Calculated properties

trigonal InGeTe₃ (space group No. 162), mobile holes (h⁺) by r2SCAN with spin–orbit coupling (remark: The undoped crystal's own electrons and holes change the coefficient by 10 μV/K or more up to 10¹⁸ per cm³ at 600 K and up to 10¹⁹ at 900 K, and the second set's often at heavier doping and lower temperature too. Those values, of which some even have their sign reversed, hang on the gap, and on giving electrons and holes the same relaxation time. r2SCAN usually makes a gap too narrow. HSE06 gives these bands a gap of 0.78 eV) => highest power factor over relaxation time (with a coefficient of at least 100 microvolt per K, 300 K) 11 ×10¹⁰ W/(m K² s)
orthorhombic BaCuScTe₃ (space group No. 63), n-type conduction by HSE06 with spin–orbit coupling => highest power factor over relaxation time (300 K) 3.6 ×10¹⁰ W/(m K² s), highest power factor over relaxation time (600 K) 9.9 ×10¹⁰ W/(m K² s), highest power factor over relaxation time (900 K) 18 ×10¹⁰ W/(m K² s)
Tl2PdSe2 (space group Pbam), electrons by HSE06 with spin–orbit coupling => highest power factor over relaxation time (300 K) 31 ×10¹⁰ W/(m K² s), highest power factor over relaxation time (600 K) 73 ×10¹⁰ W/(m K² s), highest power factor over relaxation time (900 K) 99 ×10¹⁰ W/(m K² s)
triclinic Ba₂B₁₀O₁₇ (space group No. 2), mobile holes (h⁺) by r2SCAN with spin–orbit coupling (remark: The holes are so heavy that they may hop rather than move in bands, which the calculation assumes) => highest power factor over relaxation time (300 K) 3.9 ×10¹⁰ W/(m K² s), highest power factor over relaxation time (600 K) 4.3 ×10¹⁰ W/(m K² s), highest power factor over relaxation time (900 K) 4.1 ×10¹⁰ W/(m K² s)
zinc-blende GaP (space group F-43m), electrons by r2SCAN with spin–orbit coupling => highest power factor over relaxation time (300 K) 22 ×10¹⁰ W/(m K² s), highest power factor over relaxation time (600 K) 77 ×10¹⁰ W/(m K² s), highest power factor over relaxation time (900 K) 150 ×10¹⁰ W/(m K² s)
orthorhombic CuBSeS (space group No. 24), mobile holes (h⁺) by r2SCAN with spin–orbit coupling => highest power factor over relaxation time (300 K) 25 ×10¹⁰ W/(m K² s), highest power factor over relaxation time (600 K) 51 ×10¹⁰ W/(m K² s), highest power factor over relaxation time (900 K) 62 ×10¹⁰ W/(m K² s)
Rb2Pt(CN)4 (space group Imma), electrons by HSE06 with spin–orbit coupling => highest power factor over relaxation time (with a coefficient of at least 100 microvolt per K, 300 K) 6.8 ×10¹⁰ W/(m K² s)
cubic SrSnF₆ (space group No. 225), mobile holes (h⁺) by r2SCAN with spin–orbit coupling (remark: The holes are so heavy that they may hop rather than move in bands, which the calculation assumes) => highest power factor over relaxation time (300 K) 21 ×10¹⁰ W/(m K² s), highest power factor over relaxation time (600 K) 21 ×10¹⁰ W/(m K² s), highest power factor over relaxation time (900 K) 19 ×10¹⁰ W/(m K² s)
hexagonal SrIn₂N₂ (space group No. 194), mobile holes (h⁺) by HSE06 with spin–orbit coupling => highest power factor over relaxation time (300 K) 8.4 ×10¹⁰ W/(m K² s)
hexagonal RbCd(CO₃)F (space group No. 188), n-type conduction by r2SCAN with spin–orbit coupling => highest power factor over relaxation time (300 K) 3.1 ×10¹⁰ W/(m K² s), highest power factor over relaxation time (600 K) 8.7 ×10¹⁰ W/(m K² s), highest power factor over relaxation time (900 K) 17 ×10¹⁰ W/(m K² s)
CdSO4 (space group Cmcm), electrons by HSE06 with spin–orbit coupling => highest power factor over relaxation time (300 K) 2.8 ×10¹⁰ W/(m K² s), highest power factor over relaxation time (600 K) 7.7 ×10¹⁰ W/(m K² s), highest power factor over relaxation time (900 K) 14 ×10¹⁰ W/(m K² s)
FeOCl-type titanium nitride iodide, n-type conduction by r2SCAN with spin–orbit coupling (remark: The undoped crystal's own electrons and holes change the coefficient by 10 μV/K or more up to 10¹⁹ per cm³ at 300 K, up to 10²⁰ at 600 K and up to 10²⁰ at 900 K, and the second set's often at heavier doping and lower temperature too. Those values, of which some even have their sign reversed, hang on the gap, and on giving electrons and holes the same relaxation time. r2SCAN usually makes a gap too narrow. HSE06 gives these bands a gap of 0.47 eV) => highest power factor over relaxation time (300 K) 4.3 ×10¹⁰ W/(m K² s), highest power factor over relaxation time (600 K) 7.0 ×10¹⁰ W/(m K² s), highest power factor over relaxation time (900 K) 8.5 ×10¹⁰ W/(m K² s)
rhombohedral Li₂BaMg₂Si₂ (space group No. 166), n-type conduction by HSE06 with spin–orbit coupling => highest power factor over relaxation time (300 K) 10 ×10¹⁰ W/(m K² s), highest power factor over relaxation time (600 K) 25 ×10¹⁰ W/(m K² s), highest power factor over relaxation time (900 K) 42 ×10¹⁰ W/(m K² s)
Cu2HgGeTe2Se2 (space group C2), holes by r2SCAN with spin–orbit coupling (remark: The undoped crystal's own electrons and holes change the coefficient by 10 μV/K or more up to 10¹⁹ per cm³ at 300 K, up to 10²⁰ at 600 K and up to 10²⁰ at 900 K, and the second set's often at heavier doping and lower temperature too. Those values, of which some even have their sign reversed, hang on the overlap, and on giving electrons and holes the same relaxation time. r2SCAN can close a real gap. HSE06 gives these bands a gap of 0.34 eV) => highest power factor over relaxation time (300 K) 7.7 ×10¹⁰ W/(m K² s), highest power factor over relaxation time (600 K) 28 ×10¹⁰ W/(m K² s), highest power factor over relaxation time (900 K) 50 ×10¹⁰ W/(m K² s)
Rb2CrO4 (space group Pnma), holes by r2SCAN with spin–orbit coupling (remark: The holes are so heavy that they may hop rather than move in bands, which the calculation assumes) => highest power factor over relaxation time (300 K) 7.3 ×10¹⁰ W/(m K² s)
Yb4Mg4Fe3H22 (space group P-43m), electrons by HSE06 with spin–orbit coupling => highest power factor over relaxation time (with a coefficient of at least 100 microvolt per K, 300 K) 13 ×10¹⁰ W/(m K² s)
ZnInGaTe2Se2 (space group P1), electrons by HSE06 with spin–orbit coupling => highest power factor over relaxation time (with a coefficient of at least 100 microvolt per K, 300 K) 1.6 ×10¹⁰ W/(m K² s), highest power factor over relaxation time (with a coefficient of at least 100 microvolt per K, 600 K) 13 ×10¹⁰ W/(m K² s), highest power factor over relaxation time (with a coefficient of at least 100 microvolt per K, 900 K) 30 ×10¹⁰ W/(m K² s)
tetragonal Sr₄PtTi₃O₁₂ (space group No. 83), n-type conduction by r2SCAN with spin–orbit coupling => highest power factor over relaxation time (300 K) 7.5 ×10¹⁰ W/(m K² s), highest power factor over relaxation time (600 K) 24 ×10¹⁰ W/(m K² s), highest power factor over relaxation time (900 K) 44 ×10¹⁰ W/(m K² s)
CdAl4As4Se (space group R3m), holes by HSE06 with spin–orbit coupling => highest power factor over relaxation time (with a coefficient of at least 100 microvolt per K, 300 K) 4.3 ×10¹⁰ W/(m K² s)
triclinic Cu₂WO₄ (space group No. 2), n-type conduction by r2SCAN with spin–orbit coupling (remark: The undoped crystal's own electrons and holes change the coefficient by 10 μV/K or more up to 10¹⁸ per cm³ at 900 K, and the second set's often at heavier doping and lower temperature too. Those values hang on the gap, and on giving electrons and holes the same relaxation time. r2SCAN usually makes a gap too narrow. HSE06 gives these bands a gap of 2.29 eV) => highest power factor over relaxation time (300 K) 8.2 ×10¹⁰ W/(m K² s), highest power factor over relaxation time (600 K) 13 ×10¹⁰ W/(m K² s), highest power factor over relaxation time (900 K) 14 ×10¹⁰ W/(m K² s)
monoclinic Cu₃POSe₃ (space group No. 8), n-type conduction by HSE06 with spin–orbit coupling => highest power factor over relaxation time (with a coefficient of at least 100 microvolt per K, 300 K) 2.7 ×10¹⁰ W/(m K² s)
delta-yttrium(III) sulfide, mobile holes (h⁺) by HSE06 with spin–orbit coupling => highest power factor over relaxation time (300 K) 2.8 ×10¹⁰ W/(m K² s), highest power factor over relaxation time (600 K) 6.0 ×10¹⁰ W/(m K² s), highest power factor over relaxation time (900 K) 10 ×10¹⁰ W/(m K² s)
triclinic Ru₃Al₂Si₃ (space group No. 2), mobile holes (h⁺) by r2SCAN with spin–orbit coupling (remark: The undoped crystal's own electrons and holes change the coefficient by 10 μV/K or more up to 10¹⁸ per cm³ at 300 K, up to 10¹⁹ at 600 K and up to 10²⁰ at 900 K, and the second set's often at heavier doping and lower temperature too. Those values hang on the gap, and on giving electrons and holes the same relaxation time. HSE06 gives these bands a gap of 0.60 eV) => highest power factor over relaxation time (300 K) 5.2 ×10¹⁰ W/(m K² s), highest power factor over relaxation time (600 K) 17 ×10¹⁰ W/(m K² s), highest power factor over relaxation time (900 K) 28 ×10¹⁰ W/(m K² s)
CuH10C10P2O2I (space group C2), electrons by r2SCAN with spin–orbit coupling => highest power factor over relaxation time (300 K) 6.1 ×10¹⁰ W/(m K² s), highest power factor over relaxation time (600 K) 9.0 ×10¹⁰ W/(m K² s), highest power factor over relaxation time (900 K) 10 ×10¹⁰ W/(m K² s)
orthorhombic strontium scandate (space group No. 62), n-type conduction by HSE06 with spin–orbit coupling => highest power factor over relaxation time (300 K) 4.4 ×10¹⁰ W/(m K² s), highest power factor over relaxation time (600 K) 12 ×10¹⁰ W/(m K² s), highest power factor over relaxation time (900 K) 21 ×10¹⁰ W/(m K² s)
orthorhombic Sr₂ScAlSe₅ (space group No. 36), mobile holes (h⁺) by HSE06 with spin–orbit coupling => highest power factor over relaxation time (300 K) 5.0 ×10¹⁰ W/(m K² s), highest power factor over relaxation time (600 K) 11 ×10¹⁰ W/(m K² s), highest power factor over relaxation time (900 K) 17 ×10¹⁰ W/(m K² s)
rhombohedral CdGaSbS (space group No. 160), n-type conduction by HSE06 with spin–orbit coupling => highest power factor over relaxation time (300 K) 1.4 ×10¹⁰ W/(m K² s), highest power factor over relaxation time (600 K) 4.1 ×10¹⁰ W/(m K² s), highest power factor over relaxation time (900 K) 7.6 ×10¹⁰ W/(m K² s)
GaAl2N3 (space group Cc), holes by r2SCAN with spin–orbit coupling => highest power factor over relaxation time (300 K) 37 ×10¹⁰ W/(m K² s), highest power factor over relaxation time (600 K) 79 ×10¹⁰ W/(m K² s), highest power factor over relaxation time (900 K) 110 ×10¹⁰ W/(m K² s)
hexagonal Sr₃(BO₃)P (space group No. 194), n-type conduction by r2SCAN with spin–orbit coupling => highest power factor over relaxation time (with a coefficient of at least 100 microvolt per K, 300 K) 14 ×10¹⁰ W/(m K² s)
monoclinic OsPS (space group No. 14), n-type conduction by r2SCAN with spin–orbit coupling (remark: The undoped crystal's own electrons and holes change the coefficient by 10 μV/K or more up to 10¹⁹ per cm³ at 900 K, and the second set's often at heavier doping and lower temperature too. Those values hang on the gap, and on giving electrons and holes the same relaxation time. r2SCAN usually makes a gap too narrow. HSE06 gives these bands a gap of 1.56 eV) => highest power factor over relaxation time (300 K) 9.1 ×10¹⁰ W/(m K² s), highest power factor over relaxation time (600 K) 27 ×10¹⁰ W/(m K² s), highest power factor over relaxation time (900 K) 42 ×10¹⁰ W/(m K² s)
monoclinic LaBiO₄ (space group No. 14), mobile holes (h⁺) by r2SCAN with spin–orbit coupling (remark: The undoped crystal's own electrons and holes change the coefficient by 10 μV/K or more up to 10¹⁸ per cm³ at 900 K, and the second set's often at heavier doping and lower temperature too. Those values hang on the gap, and on giving electrons and holes the same relaxation time. r2SCAN usually makes a gap too narrow. HSE06 gives these bands a gap of 2.23 eV) => highest power factor over relaxation time (300 K) 7.5 ×10¹⁰ W/(m K² s), highest power factor over relaxation time (600 K) 10 ×10¹⁰ W/(m K² s), highest power factor over relaxation time (900 K) 11 ×10¹⁰ W/(m K² s)
AgCu2AsS4 (space group I-42m), holes by HSE06 with spin–orbit coupling => highest power factor over relaxation time (with a coefficient of at least 100 microvolt per K, 300 K) 12 ×10¹⁰ W/(m K² s)